Ba$_{4}$RhO$_{6}$ (space group R-3c) / HSE06 / clamped-ion dielectric permittivity ε(∞): 4.55 / refraction index: 2.13 / birefringence δ: 0.053 / normal-incidence reflectance below the band gap: 0.131 / electronic polarizability: 24.7 Å³ per formula unit
Sr$_{2}$ZnSbAs (space group Cmc2$_{1}$) / r2SCAN and r2SCAN+rVV10 / clamped-ion dielectric permittivity ε(∞): 9.07 / ionic dielectric constant ε$_{ion}$: 7.12 / refraction index: 3.01 / birefringence δ: 0.314 / normal-incidence reflectance below the band gap: 0.251 / electronic polarizability: 25.8 Å³ per formula unit
Ba$_{4}$BiSbO (space group I4mm) / HSE06 / clamped-ion dielectric permittivity ε(∞): 8.07 / refraction index: 2.84 / birefringence δ: 0.087 / normal-incidence reflectance below the band gap: 0.230 / electronic polarizability: 43.0 Å³ per formula unit
Lu$_{2}$MgSe$_{4}$ (space group Fd-3m) / r2SCAN and r2SCAN+rVV10 / clamped-ion dielectric permittivity ε(∞): 5.70 / ionic dielectric constant ε$_{ion}$: 6.23 / refraction index: 2.39 / birefringence δ: 0.000 / normal-incidence reflectance below the band gap: 0.168 / electronic polarizability: 27.0 Å³ per formula unit
La$_{3}$BiO$_{4}$Se$_{3}$ (space group Amm2) / HSE06 / clamped-ion dielectric permittivity ε(∞): 7.17 / refraction index: 2.68 / birefringence δ: 0.858 / normal-incidence reflectance below the band gap: 0.208 / electronic polarizability: 36.8 Å³ per formula unit
Sr$_{3}$In$_{2}$As$_{4}$ (space group Pnnm) / r2SCAN and r2SCAN+rVV10 / clamped-ion dielectric permittivity ε(∞): 9.89 / ionic dielectric constant ε$_{ion}$: 6.93 / refraction index: 3.15 / birefringence δ: 0.188 / normal-incidence reflectance below the band gap: 0.268 / electronic polarizability: 45.8 Å³ per formula unit
NiGaO$_{3}$ (space group P-1) / HSE06 / clamped-ion dielectric permittivity ε(∞): 5.94 / refraction index: 2.44 / birefringence δ: 0.413 / normal-incidence reflectance below the band gap: 0.175 / electronic polarizability: 7.01 Å³ per formula unit
MnP2O6 (space group C2/c) / r2SCAN+U and HSE06 / clamped-ion dielectric permittivity ε(∞): 2.64 / ionic dielectric constant ε$_{ion}$: 3.71 / refraction index: 1.63 / birefringence δ: 0.019 / normal-incidence reflectance below the band gap: 0.057 / electronic polarizability: 9.22 Å³ per formula unit; vs experiment: MnP2O6 (amorphous): refractive index = 1.577 (at 546.06 nm, melt-quenched glass)
Ba3Zr2S7 (space group I4/mmm) / HSE06 / clamped-ion dielectric permittivity ε(∞): 6.58 / refraction index: 2.57 / birefringence δ: 0.093 / normal-incidence reflectance below the band gap: 0.193 / electronic polarizability: 49.6 Å³ per formula unit
RbCON$_{4}$H (space group P-1) / HSE06 / clamped-ion dielectric permittivity ε(∞): 2.36 / refraction index: 1.54 / birefringence δ: 0.223 / normal-incidence reflectance below the band gap: 0.045 / electronic polarizability: 8.33 Å³ per formula unit
RbOH·H$_{2}$O (space group Cmc2$_{1}$) / r2SCAN / clamped-ion dielectric permittivity ε(∞): 2.31 / ionic dielectric constant ε$_{ion}$: 4.10 / refraction index: 1.52 / birefringence δ: 0.057 / normal-incidence reflectance below the band gap: 0.043 / electronic polarizability: 5.00 Å³ per formula unit
UO2Br (space group Cmcm) / r2SCAN+rVV10 and HSE06 / clamped-ion dielectric permittivity ε(∞): 4.62 / ionic dielectric constant ε$_{ion}$: 9.74 / refraction index: 2.15 / birefringence δ: 0.148 / normal-incidence reflectance below the band gap: 0.133 / electronic polarizability: 10.8 Å³ per formula unit